Within r2SCAN and r2SCAN+rVV10, K<sub>3</sub>BiAs<sub>6</sub>Se<sub>12</sub> (space group P-3) is found to have a static relative permittivity of 14.
Within r2SCAN, Nb<sub>7</sub>B<sub>2</sub> (space group I4/mmm) is found to have a V/N of 16 Å^3/atom.
Within r2SCAN, BaZn(SO4)2 (space group P-3) is found to have a distance between the nearest sulfur and oxygen atoms of 1.48 angstrom, a distance between the nearest zinc and oxygen atoms of 2.07 angstrom and a distance between the nearest barium and oxygen atoms of 2.91 angstrom.
Within r2SCAN+D4, for the best-conducting or the mean polarisation, Ta<sub>8</sub>Al (space group I4/mmm) (remark: above a zero of ε1 at 1.90 eV that is too damped to count) is found to have a lowest plasmon energy for the most conductive or the average polarisation of 21.29 eV.
Y<sub>4</sub>Ru<sub>3</sub>Au (space group P4/mmm) was studied in r2SCAN, where its reflectivity at 450 nm equals 42 %, its reflectivity at 550 nm equals 48 %, its reflectivity at 633 nm equals 48 % and its reflectivity at 650 nm equals 49 %.
Within r2SCAN, RhPt<sub>3</sub>In (space group Cmcm) is found to have an electron occupation of the 4d subshell per rhodium atom of 8.3, a centroid of the occupied Rh 4d PDOS (E<sub>F</sub> = 0) of -2.33 eV, an electron occupation of the 5d subshell per platinum atom of 9.0, a centroid of the occupied Pt 5d PDOS (E<sub>F</sub> = 0) of -3.32 eV, an electron occupation of the 5s subshell per indium atom of 1.1 and a centroid of the occupied In 5s PDOS (E<sub>F</sub> = 0) of -7.03 eV.
Neutral antisite platinum on the silver sublattice (site 5 of 7) in PtPdAg<sub>14</sub> (space group Amm2) (periodic cell with 32 atoms) was studied in rMS-RPBEl, where its DOS within ~0.4 eV of E<sub>F</sub> equals 0.353 states/eV per atom.
C<sub>13</sub>H<sub>10</sub>O<sub>5</sub> (space group P-1) was studied in r2SCAN+rVV10, where its ΔE<sub>hull</sub> equals 281 meV per atom, its cohesive energy equals 5.21 eV atom⁻¹ and its crystallographic density D<sub>x</sub> equals 1.53 g cm⁻³.
Within r2SCAN, Am3Si6N11 (space group P4bm) is found to have a ΔE<sub>hull</sub> of 0.0 meV per atom, a cohesive energy of 5.72 eV atom⁻¹, a crystallographic density D<sub>x</sub> of 7.13 g cm⁻³ and a ΔE<sub>f</sub> with SOC of -1.361 eV atom⁻¹.
Within HSE06 with spin–orbit coupling, BaMgGe (space group P4/nmm) is found to have an undoped conductivity σ along lattice vector a divided by scattering time τ at 300 K of 31 ×10¹⁸ per Ω m s, an undoped conductivity σ along lattice vector a divided by scattering time τ at 600 K of 33 ×10¹⁸ per Ω m s, an undoped conductivity σ along lattice vector a divided by scattering time τ at 900 K of 36 ×10¹⁸ per Ω m s, a relaxation-time-normalized electrical conductivity of the undoped crystal parallel to the c axis at 300 K of 10 ×10¹⁸ per Ω m s, a relaxation-time-normalized electrical conductivity of the undoped crystal parallel to the c axis at 600 K of 10 ×10¹⁸ per Ω m s and a relaxation-time-normalized electrical conductivity of the undoped crystal parallel to the c axis at 900 K of 10 ×10¹⁸ per Ω m s.
TiSiC<sub>2</sub> (space group P3m1) was studied in r2SCAN, where its formation enthalpy equals -0.3 eV atom⁻¹.
Within r2SCAN+rVV10, BaY<sub>2</sub>O<sub>2</sub> (space group I4/mmm) (remark: has imaginary modes; without LO-TO splitting) is found to have a highest Γ-point phonon frequency of 504 cm^-1.
Within r2SCAN, Sc<sub>3</sub>Ru<sub>3</sub>As<sub>2</sub>P (space group P-62m) is found to have a mean Sc Bader volume of 10.2 Å³, a mean Ru Bader volume of 18.1 Å³, a mean As Bader volume of 21.1 Å³ and a mean P Bader volume of 14.0 Å³.
Within HSE06, hafnium replacing zirconium in Zr<sub>2</sub>Ta<sub>2</sub>WC<sub>5</sub> (space group C2/m) (1/6 substitution) is found to have a ΔE<sub>sub</sub> of 0.0 eV.
Sc<sub>3</sub>Rh<sub>2</sub>PdGa<sub>3</sub> (space group P-62m) was studied in r2SCAN, where its average Sc Bader charge equals 1.59 e, its average Rh Bader charge equals -1.60 e, its average Pd Bader charge equals -1.18 e and its average Ga Bader charge equals -0.13 e.
Within HSE06 with spin–orbit coupling, valence-band holes in HfTi<sub>2</sub>Pt<sub>4</sub>Sb<sub>4</sub> (space group I-42m) is found to have a thermopower at 900 K for a doping level of 1e+18 cm⁻³ of 751 μV/K, a thermopower at 900 K for a doping level of 1e+19 cm⁻³ of 563 μV/K, a thermopower at 900 K for a doping level of 1e+20 cm⁻³ of 366 μV/K and a thermopower at 900 K for a doping level of 1e+21 cm⁻³ of 180 μV/K.
Na<sub>3</sub>Fe<sub>2</sub>CoAs<sub>3</sub> (space group Pmmn) was studied in r2SCAN, where its crystallographic density D<sub>x</sub> equals 4.60 g cm⁻³, its decomposition energy ΔE<sub>d</sub> (compound minus competing phases) equals 27 meV per atom and its cohesive energy equals 3.26 eV atom⁻¹.
Within r2SCAN with HSE06 band edges, antimony replacing tin in pyrite-type SnO<sub>2</sub> (space group Pa-3) (at the defect's most favorable μ limit) (remark: further charges may be stable) is found to have an E<sub>f</sub>(q = +1, E<sub>F</sub> = E<sub>VBM</sub>) of -2.65 eV.
Within r2SCAN+rVV10, Bi<sub>3</sub>GaSe<sub>6</sub> (space group Cmc2<sub>1</sub>) is found to have a distance between the nearest gallium and selenium atoms of 2.37 angstrom and a distance between the nearest bismuth and selenium atoms of 2.86 angstrom.
Within LDA, PdTeSe (space group Pmn2<sub>1</sub>) is found to have a formation enthalpy of -0.3 eV atom⁻¹.
Within band alignment (HSE06, as a correction to r2SCAN+rVV10), the (010) facet of CsTbBr<sub>4</sub> (space group P-1) (against: Si) (remark: about 0.7 eV more on a face of like energy; 4f levels left out) is found to have a hole barrier height from Si (HSE06, most stable facet) of 1.83 eV.
Y<sub>5</sub>Sb<sub>4</sub>Te (space group Immm) was studied in r2SCAN+rVV10, where its Y 4d partial density of states at the Fermi level per eV per Y atom equals 0.34, its Sb 5s partial density of states at the Fermi level per eV per Sb atom equals 0.002, its Sb 5p partial density of states at the Fermi level per eV per Sb atom equals 0.064, its Te 5s partial density of states at the Fermi level per eV per Te atom equals 0.002 and its Te 5p partial density of states at the Fermi level per eV per Te atom equals 0.041.
Within PET-OMat-S (machine-learned potential), HgSnN<sub>2</sub> (space group I-42d) is found to have a min. optical phonon freq. at Γ (imag. as negative) of 53.51 cm^-1.
Within r2SCAN, Cs<sub>2</sub>K<sub>4</sub>IBr<sub>5</sub> (space group Cmmm) is found to have a crystallographic density D<sub>x</sub> of 3.030 g cm⁻³, an average nearest-neighbor distance ⟨d<sub>NN</sub>⟩ of 3.335 angstrom, an a of 7.089 angstrom, a unit-cell edge length b of 20.69 angstrom, a lattice constant c of 7.089 angstrom and an average distance between Br and its 6 nearest neighbours of 3.504 angstrom.